SrAu2F8 in I422 by DFT (r2SCAN) => max. EO coefficient r$_{ij}$ 0.62 pm/V, maximum n³r 2.34 pm/V, maximum n³r/ε with ε along the applied field 0.56 pm/V
Sr2Zn2O2SeS in P3m1 by DFT (r2SCAN) => max. EO coefficient r$_{ij}$ 2.86 pm/V, maximum n³r 23.0 pm/V, maximum n³r/ε with ε along the applied field 2.49 pm/V
15R-ZnS in R3m by DFT (r2SCAN) => max. EO coefficient r$_{ij}$ 1.98 pm/V, maximum n³r 25.3 pm/V, maximum n³r/ε with ε along the applied field 2.90 pm/V
Se in C2221 by r2SCAN and r2SCAN+rVV10 => max. EO coefficient r$_{ij}$ 3.90 pm/V, maximum n³r 81.9 pm/V, maximum n³r/ε with ε along the applied field 10.8 pm/V
MgBeSn2P4 in I-4 by DFT (r2SCAN) => max. EO coefficient r$_{ij}$ 2.03 pm/V, maximum n³r 56.5 pm/V, maximum n³r/ε with ε along the applied field 4.89 pm/V
ordered ZnTe$_{0.5}$Se$_{0.5}$ in No. 115 by r2SCAN and r2SCAN+rVV10 => max. EO coefficient r$_{ij}$ 3.21 pm/V, maximum n³r 61.7 pm/V, maximum n³r/ε with ε along the applied field 6.16 pm/V
F7 Hf1 La1 in No. 4 by DFT (r2SCAN) => max. EO coefficient r$_{ij}$ 0.49 pm/V, maximum n³r 1.58 pm/V, maximum n³r/ε with ε along the applied field 0.20 pm/V
C1 F1 K1 O3 Zn1 in No. 188 by DFT (r2SCAN) => max. EO coefficient r$_{ij}$ 0.98 pm/V, maximum n³r 4.11 pm/V, maximum n³r/ε with ε along the applied field 0.64 pm/V
Ag3 F7 Ge1 in No. 8 by DFT (r2SCAN) => max. EO coefficient r$_{ij}$ 8.38 pm/V, maximum n³r 45.8 pm/V, maximum n³r/ε with ε along the applied field 5.79 pm/V
BaAl4O7 in Pmn21 by DFT (r2SCAN) => max. EO coefficient r$_{ij}$ 2.57 pm/V, maximum n³r 12.1 pm/V, maximum n³r/ε with ε along the applied field 1.19 pm/V
half-Heusler TiPdSn in No. 216 by DFT (r2SCAN) => max. EO coefficient r$_{ij}$ 1.26 pm/V, maximum n³r 127 pm/V, maximum n³r/ε with ε along the applied field 4.66 pm/V, RI 4.658
RbMg(CO3)F in P-62m by DFT (r2SCAN) => max. EO coefficient r$_{ij}$ 1.05 pm/V, maximum n³r 4.06 pm/V, maximum n³r/ε with ε along the applied field 0.57 pm/V
Mg2 O3 Zn1 in No. 9 by DFT (r2SCAN) => max. EO coefficient r$_{ij}$ 2.02 pm/V, maximum n³r 11.6 pm/V, maximum n³r/ε with ε along the applied field 1.81 pm/V
La1 N4 Nb1 Sr2 in No. 31 by DFT (r2SCAN) => max. EO coefficient r$_{ij}$ 7.45 pm/V, maximum n³r 99.8 pm/V, maximum n³r/ε with ε along the applied field 5.73 pm/V
As2O5 in P41212 by DFT (r2SCAN) => max. EO coefficient r$_{ij}$ 0.42 pm/V, maximum n³r 2.61 pm/V, maximum n³r/ε with ε along the applied field 0.32 pm/V
BaSrW2O8 in I-4m2 by DFT (r2SCAN) => max. EO coefficient r$_{ij}$ 0.31 pm/V, maximum n³r 1.48 pm/V, maximum n³r/ε with ε along the applied field 0.21 pm/V
Bi1 O3 Y1 in No. 161 by DFT (r2SCAN) => max. EO coefficient r$_{ij}$ 18.7 pm/V, maximum n³r 201 pm/V, maximum n³r/ε with ε along the applied field 8.67 pm/V
LiAlSi in F-43m by DFT (r2SCAN) => max. EO coefficient r$_{ij}$ 1.39 pm/V, maximum n³r 67.2 pm/V, maximum n³r/ε with ε along the applied field 4.04 pm/V, RI 3.639
Be1 S4 Zn3 in No. 121 by DFT (r2SCAN) => max. EO coefficient r$_{ij}$ 1.48 pm/V, maximum n³r 18.2 pm/V, maximum n³r/ε with ε along the applied field 2.19 pm/V
Ga1 Mg2 O6 V1 in No. 146 by DFT (r2SCAN) => max. EO coefficient r$_{ij}$ 25.0 pm/V, maximum n³r 241 pm/V, maximum n³r/ε with ε along the applied field 9.08 pm/V
Ge1 S4 Zn2 in No. 121 by DFT (r2SCAN) => max. EO coefficient r$_{ij}$ 3.39 pm/V, maximum n³r 43.1 pm/V, maximum n³r/ε with ε along the applied field 5.22 pm/V
As1 Ru1 Sb1 in No. 31 by DFT (r2SCAN) => max. EO coefficient r$_{ij}$ 2.16 pm/V, maximum n³r 235 pm/V, maximum n³r/ε with ε along the applied field 6.93 pm/V
Bi1 La1 O3 in No. 161 by DFT (r2SCAN) => max. EO coefficient r$_{ij}$ 12.2 pm/V, maximum n³r 139 pm/V, maximum n³r/ε with ε along the applied field 6.24 pm/V
mullite-type Al$_{5}$O$_{6}$(BO$_{3}$) by DFT (r2SCAN) => max. EO coefficient r$_{ij}$ 0.46 pm/V, maximum n³r 1.88 pm/V, maximum n³r/ε with ε along the applied field 0.28 pm/V